harmonic phonons in HSE06 (as a correction to r2SCAN's) run on Ca2Zr3O8 [C2/m] finished: HSE06 vibrational entropy S_vib at 298 K = 247 J/(mol K), HSE06 harmonic constant-volume heat capacity C_V at 298 K = 252 J/(mol K), upper edge divided by lower edge of the lowest-frequency gap in the HSE06 phonon spectrum (set to 1 without a gap) = 1, highest Γ-point phonon frequency without LO-TO splitting (HSE06) = 654 cm⁻¹, largest imaginary phonon frequency (HSE06, given as negative, 0 if none) = 0 cm⁻¹, HSE06 frequency of the softest zone-centre optic mode (negative when imaginary) = 113 cm⁻¹
DFT (r2SCAN) run on La(HCO2)3 [R3m] finished: constant-volume heat capacity at 50 K = 38 J/(mol K), constant-volume heat capacity at 100 K = 101 J/(mol K), constant-volume heat capacity at 200 K = 153 J/(mol K), constant-volume heat capacity at 298 K = 178 J/(mol K), constant-volume heat capacity at 600 K = 235 J/(mol K), constant-volume heat capacity at 1000 K = 274 J/(mol K)
PBEsol+DMFT run on YRu2Ge2 (1 0 0) [I4/mmm], 4.2 Å film finished: coefficient of the T-linear term in the electronic heat capacity = 22.970 mJ/(mol K²)
PBEsol+DMFT run on W4Mo4Cr (0 1 0) [Fmmm], 4.7 Å film finished: coefficient of the T-linear term in the electronic heat capacity = 19.161 mJ/(mol K²)
r2SCAN+rVV10 run on Ba2Cu2ThSe5 [C2/m] finished: constant-volume heat capacity at 50 K = 112 J/(mol K), constant-volume heat capacity at 100 K = 193 J/(mol K), constant-volume heat capacity at 200 K = 233 J/(mol K), constant-volume heat capacity at 298 K = 242 J/(mol K), constant-volume heat capacity at 600 K = 247 J/(mol K), constant-volume heat capacity at 1000 K = 249 J/(mol K)
DFT (r2SCAN) run on SrPd2Si [Pmmn] finished: convex hull distance ΔE_hull = 23 meV atom⁻¹, atomization energy per atom = 4.43 eV atom⁻¹, density of states at the Fermi level = 0.36 per eV per atom, bare Sommerfeld coefficient = 3.36 mJ/(mol K²), ρ_calc = 6.42 g/cm³
PBEsol+DMFT run on NiGe [P63/mmc] finished: coefficient of the T-linear term in the electronic heat capacity = 2.704 mJ/(mol K²)
PBEsol+DMFT run on TiVO4 [I41md] finished: coefficient of the T-linear term in the electronic heat capacity = 37.734 mJ/(mol K²)
r2SCAN, harmonic, at constant volume run on AgZn2BO4 [Pmn21] finished: C_v (r2SCAN, harmonic, T = 298 K) = 142.4 J/(mol K)
PBEsol+DMFT run on MnAl5 [P-62m] finished: coefficient of the T-linear term in the electronic heat capacity = 5.658 mJ/(mol K²)
r2SCAN+U+rVV10 run on Cs2TlMnBr6 [Fm-3m] finished: convex hull distance ΔE_hull = 35 meV atom⁻¹, density of states at the Fermi level = 0.16 per eV per atom, bare Sommerfeld coefficient = 3.8 mJ/(mol K²), ρ_calc = 4.86 g/cm³, formation energy per atom including spin-orbit coupling = -1.422 eV atom⁻¹
DFT (r2SCAN) run on MnCuAu4 [C2/m] finished: convex hull distance ΔE_hull = 25 meV atom⁻¹, atomization energy per atom = 3.62 eV atom⁻¹, density of states at the Fermi level = 0.35 per eV per atom, bare Sommerfeld coefficient = 4.86 mJ/(mol K²), ρ_calc = 15.47 g/cm³, formation energy per atom including spin-orbit coupling = -0.160 eV atom⁻¹
DFT (r2SCAN) run on MgCu2Ga4 [C2/m] finished: convex hull distance ΔE_hull = 130 meV atom⁻¹, atomization energy per atom = 3.00 eV atom⁻¹, density of states at the Fermi level = 0.29 per eV per atom, bare Sommerfeld coefficient = 4.76 mJ/(mol K²), ρ_calc = 6.45 g/cm³
DFT (r2SCAN) run on In7RhGeO8 [F-43m] finished: constant-volume heat capacity at 50 K = 83 J/(mol K), constant-volume heat capacity at 100 K = 182 J/(mol K), constant-volume heat capacity at 200 K = 301 J/(mol K), constant-volume heat capacity at 298 K = 355 J/(mol K), constant-volume heat capacity at 600 K = 403 J/(mol K), constant-volume heat capacity at 1000 K = 416 J/(mol K)
DFT (r2SCAN) run on Pt3Si [P21/m] finished: convex hull distance ΔE_hull = 121 meV atom⁻¹, atomization energy per atom = 5.91 eV atom⁻¹, density of states at the Fermi level = 0.35 per eV per atom, bare Sommerfeld coefficient = 3.28 mJ/(mol K²), ρ_calc = 16.96 g/cm³, formation energy per atom including spin-orbit coupling = -0.440 eV atom⁻¹ [observed: Pt3Si (phase not stated): formation enthalpy -210.9 kJ/mol; Pt3Si (α, low-temperature, GePt3 type, C2/m): density 17.56 g/cm³]
DFT (r2SCAN) run on La2Mg3 [P4/mmm] finished: convex hull distance ΔE_hull = 53 meV atom⁻¹, atomization energy per atom = 2.69 eV atom⁻¹, density of states at the Fermi level = 0.71 per eV per atom, bare Sommerfeld coefficient = 8.35 mJ/(mol K²), ρ_calc = 3.89 g/cm³